Simulation summary

monoclinic Pt3CoSi4 (#6) was studied in PBEsol, where its cell volume V (Z = 1) equals 111.3 Å³ and its volume per atom equals 13.92 Å³.
Within PBEsol+D3(BJ)-ATM, tetragonal magnesium chloride (MgCl2) (#136) is found to have a cell volume V (Z = 2) of 126.1 Å³ and a volume per atom of 21.02 Å³.
KO3Br (R3m) was studied in vdW-DF-cx, where its cell volume V (hexagonal axes) equals 246.7 Å³, its number of atoms in the cell equals 15 and its volume per atom equals 16.45 Å³.
Within HSE06, NaAcPo2 (R-3m) is found to have a cell volume V (hexagonal axes, Z = 3) of 471.2 Å³.
Within r2SCAN+U, orthorhombic chromium vanadate (CrVO4) (#74) is found to have a cell volume V of 242.9 Å³ and a number of formula units Z of 4.
Within r2SCAN, orthorhombic TiNaON (#59) is found to have a cell volume V of 105.0 Å³ and a number of formula units Z of 2.
Within r2SCAN, V2Be3As (P63/mmc) is found to have a cell volume V (Z = 2) of 125.3 Å³.
Within r2SCAN, orthorhombic Al2MnO5 (#63) is found to have a cell volume V (Z = 4) of 312.0 Å³.
trigonal Ag2As2SnS6 (#147) was studied in LDA (remark: doubtful: it relaxed to a cell whose proportions differ from the given one's by over 8%), where its cell volume V (Z = 1) equals 225.6 Å³ and its volume per atom equals 20.51 Å³.
Sb4O4SeS (Pm) was studied in r2SCAN+D3(BJ), where its cell volume V equals 220.7 Å³, its number of formula units Z equals 1 and its volume per atom equals 22.07 Å³.
tetragonal W9Ce2O28 (#139) was studied in r2SCAN, where its cell volume V (78 atoms) equals 1046 Å³ and its volume per atom equals 13.41 Å³.
Within r2SCAN, trigonal VNb3C2 (#156) is found to have a cell volume V of 80.02 Å³, a number of formula units Z of 1 and a volume per atom of 13.34 Å³.
Within rMS-RPBEl, GeO (P213) is found to have a cell volume V of 121.7 Å³ and a number of atoms in the cell of 8.
monoclinic Pb6Se3S2 (#12) was studied in MS-B86bl, where its cell volume V (Z = 2) equals 653.7 Å³.
monoclinic AuCsS3 (#15) was studied in r2SCAN+rVV10, where its cell volume V equals 562.8 Å³ and its number of formula units Z equals 4.
monoclinic TcCuI6 (#12) was studied in r2SCAN+rVV10, where its cell volume V equals 540.2 Å³ and its number of formula units Z equals 2.
orthorhombic Ni3Co3Fe2 (#47) was studied in MEAM (force field), where its cell volume V equals 90.16 Å³ and its number of atoms in the cell equals 8.
Within r2SCAN, cubic Fe2TiSc (#225) is found to have a cell volume V of 243.4 Å³, a number of formula units Z of 4 and a volume per atom of 15.21 Å³.
Within PBE, tetragonal OsMnWZr (#119) is found to have a cell volume V (8 atoms) of 125.5 Å³.
Y4Zr (I4/m) was studied in rev-vdW-DF2, where its cell volume V (10 atoms) equals 289.9 Å³.
orthorhombic IrYGe (#62) was studied in r2SCAN, where its cell volume V (Z = 4) equals 224.0 Å³.
Within vdW-DF3-opt1, rhombohedral In3Rh4Sc (#166) is found to have a cell volume V (hexagonal axes) of 389.9 Å³ and a number of atoms in the cell of 24.
Within PBE+D3, monoclinic gold monoselenide (AuSe) (#12) is found to have a cell volume V of 178.9 Å³ and a number of formula units Z of 4.
orthorhombic hafnium disilicide (HfSi2) (#70) was studied in PBEsol, where its cell volume V equals 377.3 Å³, its number of formula units Z equals 8 and its volume per atom equals 15.72 Å³.
Within r2SCAN, rhombohedral GaAg2PdSc4 (#166) is found to have a cell volume V (hexagonal axes, 24 atoms) of 458.6 Å³.
η-carbide Ni2Nb4C was studied in r2SCAN, where its cell volume V equals 1585 Å³ and its number of formula units Z equals 16.
Within PBEsol, monoclinic AlGa3SeTe2S3 (#8) is found to have a cell volume V of 504.4 Å³ and a number of formula units Z of 2.
Within r2SCAN+D3(BJ)-ATM, Be3ZnO4 (I-42m) is found to have a cell volume V (Z = 2) of 125.9 Å³ and a volume per atom of 7.870 Å³.
orthorhombic CuAl (#65) was studied in vdW-DF-C09, where its cell volume V (Z = 2) equals 54.18 Å³ and its volume per atom equals 13.55 Å³.
tetragonal AlFe2Ge2 (#116) was studied in r2SCAN, where its cell volume V (Z = 4) equals 286.8 Å³.
Within r2SCAN+rVV10, orthorhombic CdHg4O5 (#40) is found to have a cell volume V of 622.0 Å³ and a number of atoms in the cell of 40.
trigonal HfCe2O6 (#164) was studied in PBEsol, where its cell volume V (9 atoms) equals 110.9 Å³.